First-principles data

Task: estimate the r²SCAN result for Be4Te3Se in P-4m2.
Answer: energy above hull (E_hull) 28 meV/atom, cohesive energy per atom 3.62 eV/atom, D_calc 4.87 g/cc and SOC-corrected formation energy -0.546 eV/atom

Task: estimate the r²SCAN result for YCuAl intermetallic in P-62m.
Answer: atomic volume 19.0 Å³/atom

Q: What does r²SCAN+rVV10 give for KPb2Cl5 in P21/c?
A: The mean Bader charge on potassium atoms is 0.87 e, the mean Bader charge on lead atoms is 1.35 e and the mean Bader charge on chlorine atoms is -0.71 e.

Task: estimate the HISS result for titanium cobalt boride (TiCo3B) in Pm-3m.
Answer: softest optical mode frequency at q = 0 (negative if unstable) 161.0 cm^-1